DFT results

amorphous BScO3 on GaN by DFT (r2SCAN) (remark: a learned potential made the glass) -> mass density of the insulator 2.60 g/cm3, optical permittivity of the dielectric 2.93
amorphous Ti0.6Ba0.4O1.6 on 4H-SiC by DFT (r2SCAN) (remark: a learned potential made the glass) -> mass density of the insulator 4.185 g/cm3, optical permittivity of the dielectric 3.694
a-Si$_{0.6}$Hf$_{0.4}$O$_2$/Ga$_2$AsP insulator-semiconductor interface by DFT (r2SCAN) (remark: a learned potential made the glass; this method failed its lab check) -> mass density of the insulator 4.301 g/cm3, optical permittivity of the dielectric 2.578
amorphous Mg0.9Lu0.1O1.05 on GaN by DFT (r2SCAN) (remark: a learned potential made the glass) -> mass density of the insulator 3.800 g/cm3, optical permittivity of the dielectric 2.986
a-Ta$_{0.6}$Zr$_{0.4}$O$_{2.3}$/4H-SiC insulator-semiconductor interface by DFT (r2SCAN) (remark: a learned potential made the glass) -> mass density of the insulator 6.409 g/cm3, optical permittivity of the dielectric 4.076
a-P$_{0.5}$Sc$_{0.5}$O$_{1.71}$N$_{0.19}$/4H-SiC insulator-semiconductor interface by DFT (r2SCAN) (remark: a learned potential made the glass) -> mass density of the insulator 2.797 g/cm3, optical permittivity of the dielectric 2.965
a-Mg$_{0.6}$B$_{0.4}$O$_{1.2}$/Si insulator-semiconductor interface by DFT (r2SCAN) (remark: a learned potential made the glass; this method failed its lab check) -> mass density of the insulator 2.448 g/cm3, optical permittivity of the dielectric 2.427